DFT results

FeRh3Sb8 in P2/m | r²SCAN | volume of the unit cell 266.3 Å³ | number of formula units Z 1 | volume per atom 22.19 Å³
CrMoO<sub>4</sub>(P<sub>2</sub>O<sub>7</sub>) in P2<sub>1</sub>/m | r2SCAN+rVV10 | volume of the unit cell 372.0 Å³ | number of atoms in the cell 30
Co<sub>3</sub>B in Pnma | PBEsol | volume of the unit cell 144.0 Å³ | number of formula units Z 4
NaNpO4 in Cmmm | r²SCAN | volume of the unit cell (12 atoms) 170.9 Å³
Ti3MoAl2 in P-3m1 | MS-PBEl | volume of the unit cell 96.45 Å³ | number of atoms in the cell 6 | volume per atom 16.08 Å³
SnGeBi<sub>2</sub>Sb<sub>2</sub>Te<sub>8</sub> in C2/m | r²SCAN | volume of the unit cell 888.7 Å³ | number of formula units Z 2 | volume per atom 31.74 Å³
AlB2-type ScB<sub>2</sub> in P6/mmm | PBEsol | volume of the unit cell (3 atoms) 29.50 Å³ | volume per atom 9.834 Å³
PbGe<sub>3</sub>Te<sub>4</sub> in Cm | PBEsol | volume of the unit cell 449.8 Å³ | number of formula units Z 2
GaBSbAs in Pmm2 | TPSS | volume of the unit cell 83.33 Å³ | number of formula units Z 1
Cd<sub>31</sub>RhTe<sub>24</sub>Se<sub>8</sub> in Cmm2 | r2SCAN+rVV10 | volume of the unit cell (Z = 2) 4189 Å³
Ta<sub>5</sub>Nb<sub>2</sub> in R-3m | r2SCAN+D3(BJ)-ATM | volume of the unit cell (hexagonal axes, Z = 3) 375.4 Å³
Mg2ZnO3 in I4/mmm | PBE | volume of the unit cell 117.7 Å³ | number of atoms in the cell 12
Mn<sub>2</sub>FePd<sub>9</sub> in P-3m1 | r²SCAN | volume of the unit cell 176.0 Å³ | number of formula units Z 1 | volume per atom 14.67 Å³
KReCl<sub>6</sub> in C2/c | r²SCAN | volume of the unit cell (Z = 4) 834.6 Å³
Pb<sub>2</sub>Pu<sub>2</sub>O<sub>7</sub> in Cm | r2SCAN+U | volume of the unit cell (Z = 4) 720.7 Å³
WAg in Pm-3m | PBE | volume of the unit cell 33.28 Å³ | number of formula units Z 1
Tl<sub>2</sub>GeSe<sub>3</sub> in P-1 | r2SCAN+rVV10 | volume of the unit cell (12 atoms) 348.0 Å³
Mn<sub>2</sub>Sb<sub>2</sub>O<sub>7</sub> in P3<sub>1</sub>21 | r2SCAN+U | volume of the unit cell (Z = 6) 787.4 Å³
AlB2-type TaB<sub>2</sub> in P6/mmm | r²SCAN | volume of the unit cell (3 atoms) 27.34 Å³
LuHBr<sub>2</sub> in P6<sub>3</sub>/mmc | r2SCAN+D3(BJ) | volume of the unit cell 167.6 Å³ | number of formula units Z 2
diamond-cubic Ge in Fd-3m | PBE | volume of the unit cell (8 atoms) 192.0 Å³
CaPtAs in P-6m2 | r²SCAN | volume of the unit cell (3 atoms) 64.15 Å³ | volume per atom 21.38 Å³
Zn<sub>2</sub>TeSe in P-4m2 | PBEsol | volume of the unit cell 100.3 Å³ | number of formula units Z 1
FeNiB<sub>2</sub> in Pmn2<sub>1</sub> | PBE | volume of the unit cell (8 atoms) 63.33 Å³
Ta<sub>2</sub>RuPt in Cmmm | SevenNet-0 (machine-learned potential) | volume of the unit cell (16 atoms) 261.7 Å³
Ca<sub>3</sub>MgN<sub>2</sub> in C2/m | r2SCAN+rVV10 | volume of the unit cell (Z = 4) 523.0 Å³ | volume per atom 21.79 Å³
RbTlSiTe<sub>2</sub>S in C2/m | r2SCAN+rVV10 | volume of the unit cell 813.8 Å³ | number of atoms in the cell 24
Cd<sub>2</sub>Sn<sub>2</sub>Se<sub>3</sub>Te in Amm2 | rVV10 | volume of the unit cell (16 atoms) 451.4 Å³ | volume per atom 28.22 Å³
Zn<sub>5</sub>HgS<sub>6</sub> in P3m1 | PBEsol | volume of the unit cell 242.2 Å³ | number of formula units Z 1 | volume per atom 20.18 Å³
Au3InSn in P2/m | PBEsol | volume of the unit cell (10 atoms) 212.0 Å³
LuB<sub>12</sub> in Fm-3m | HISS | volume of the unit cell (52 atoms) 405.6 Å³
hexagonal close-packed Zn | PET-OMAD-S (machine-learned potential) | volume of the unit cell 28.32 Å³ | number of atoms in the cell 2